- trigonal BaMgAu2Zn2(0001) (P-3m1, trigonal), terminated by AuZn over Mg and, on the other side, terminated by Ba over AuZn: r2SCAN average surface energy 0.85 J/m2, tensile surface stress averaged over both faces and all in-plane directions 0.0 N/m
- monoclinic ordered CuGaTe1.5Se0.5(1 1 -1) (C2, monoclinic), terminated by CuGaTeSe over GaTe and, on the other side, terminated by CuTe over GaTe: r²SCAN+rVV10 average surface energy 0.51 J/m2, tensile surface stress averaged over both faces and all in-plane directions 0.4 N/m
- HfZrAs2Te2 (Imm2), (011) surface, ending in Te over As and Hf and, on the other side, ending in Te over As and Zr: r2SCAN average surface energy 0.35 J/m2, tensile surface stress averaged over both faces and all in-plane directions 1.2 N/m
- orthorhombic CuAlSeS(1 0 1) (I2_12_12_1, orthorhombic), terminated by S over Al and, on the other side, terminated by Cu over Se: r2SCAN average surface energy 0.51 J/m2, tensile surface stress averaged over both faces and all in-plane directions 0.1 N/m
- cubic Fe7Pt(2 1 1) (Im-3m, cubic), terminated by Fe3Pt over 4 Fe and, on the other side, terminated by 4 Fe over Fe3Pt: r2SCAN average surface energy 2.50 J/m2, tensile surface stress averaged over both faces and all in-plane directions 1.9 N/m
- type-I clathrate Si (Pm-3n), (110) surface, ending in 2 Si over 2 Si, Si and Si and, on the other side, ending in Si over Si and 2 Si: r2SCAN average surface energy 1.30 J/m2, filled surface-state level above E_v 0.72 eV, empty surface state depth below E_C 0.57 eV, tensile surface stress averaged over both faces and all in-plane directions -0.2 N/m; vs expt.: Si (Fd-3m): surface energy = 1.81 J/m² (single crystal, (110) face, double cantilever beam)
- cubic Gd4Ru6O19(1 1 0) (I23, cubic), terminated by O (out of GdO3) over Ru and, on the other side, terminated by O over O, GdO2 (out of GdO3) and Ru: r2SCAN average surface energy 1.27 J/m2, tensile surface stress averaged over both faces and all in-plane directions 0.2 N/m
- monoclinic TeSe2(2 0 1) (C2, monoclinic), terminated by a half-occupied layer of Te over Se: r²SCAN+rVV10 average surface energy 0.31 J/m2, tensile surface stress averaged over both faces and all in-plane directions 0.1 N/m
- orthorhombic CuGaTeSe(0 1 1) (I2_12_12_1, orthorhombic), terminated by Se over Ga and, on the other side, terminated by Cu over Te: r²SCAN+rVV10 average surface energy 0.53 J/m2, tensile surface stress averaged over both faces and all in-plane directions 0.3 N/m
- antiperovskite Ce3AlC(1 1 1), terminated by C over Ce3Al and, on the other side, terminated by Ce3Al over C: r2SCAN average surface energy 1.19 J/m2, tensile surface stress averaged over both faces and all in-plane directions 0.7 N/m
- DyZn12 (I4/mmm), (110) surface, ending in 2 Zn over 2 Zn and 2 Zn and, on the other side, ending in 2 Zn over 2 Zn and DyZn2: r2SCAN average surface energy 1.34 J/m2, tensile surface stress averaged over both faces and all in-plane directions 1.9 N/m
- hexagonal Ru5Pt(0001) (P-62m, hexagonal), terminated by 3 Ru over Ru2Pt and, on the other side, terminated by Ru2Pt over 3 Ru: r2SCAN average surface energy 2.67 J/m2, tensile surface stress averaged over both faces and all in-plane directions 4.3 N/m
- Co4Al3Ge (Pmmm), (011) surface, ending in CoAl over CoGe and, on the other side, ending in CoAl over CoAl and CoGe: r2SCAN average surface energy 2.47 J/m2, tensile surface stress averaged over both faces and all in-plane directions 2.5 N/m
- hexagonal ordered Sc1.5Al0.5N(0001) (P6_3/mmc, hexagonal), terminated by Al over Sc and, on the other side, terminated by Sc over N: r2SCAN average surface energy 1.84 J/m2, tensile surface stress averaged over both faces and all in-plane directions 1.9 N/m
- tetragonal U3Si(0 0 1), terminated by USi over 2 U and, on the other side, terminated by 2 U over USi: r2SCAN average surface energy 1.62 J/m2, tensile surface stress averaged over both faces and all in-plane directions 2.2 N/m
- δ-AuSn (P63/mmc), (10-11) surface, ending in Au over Sn and, on the other side, ending in Sn over Au: r2SCAN average surface energy 0.67 J/m2, tensile surface stress averaged over both faces and all in-plane directions 0.5 N/m
- monoclinic La5Pd2O12(0 0 1) (C2/m, monoclinic), terminated by LaO2 over 2 O and, on the other side, terminated by La over 2 O: r2SCAN average surface energy 1.00 J/m2, tensile surface stress averaged over both faces and all in-plane directions 0.3 N/m
- tetragonal BaPtGe3(0 0 1) (I4mm, tetragonal), terminated by a half-occupied layer of Ba over Ge and, on the other side, terminated by a half-occupied layer of Ba over Pt: r2SCAN average surface energy 0.93 J/m2, tensile surface stress averaged over both faces and all in-plane directions 0.3 N/m
- monoclinic Ti3TaO8(0 1 0) (P2, monoclinic), terminated by 2 O over Ti: r2SCAN average surface energy 1.26 J/m2, tensile surface stress averaged over both faces and all in-plane directions 2.0 N/m
- 4H-Ag(0001) (P6_3/mmc, hexagonal), terminated by Ag over Ag: r2SCAN average surface energy 0.91 J/m2, tensile surface stress averaged over both faces and all in-plane directions 1.1 N/m; vs expt.: Ag (Fm-3m): mean surface energy = 1.14 J/m²
- CaBe2Ge2-type HoIr2Si2(0 0 1), terminated by a half-occupied layer of Ho over Ir and, on the other side, terminated by a half-occupied layer of Ho over Si: r2SCAN average surface energy 2.00 J/m2, tensile surface stress averaged over both faces and all in-plane directions 1.6 N/m
- Ru2CrGe (Fm-3m), (111) surface, ending in half a plane of Ru over Ge and, on the other side, ending in half a plane of Ru over Cr: r2SCAN average surface energy 2.86 J/m2, tensile surface stress averaged over both faces and all in-plane directions 1.4 N/m
- Ni5InP (P4/mmm), (100) surface, ending in Ni2In over Ni3P and, on the other side, ending in Ni3P over Ni2In: r2SCAN average surface energy 1.98 J/m2, tensile surface stress averaged over both faces and all in-plane directions 1.9 N/m
- tetragonal Ir3Ge(1 1 0) (I4/mcm, tetragonal), terminated by Ir2Ge2 over Ir and, on the other side, terminated by Ir over 2 Ir: r2SCAN average surface energy 2.76 J/m2, tensile surface stress averaged over both faces and all in-plane directions 2.6 N/m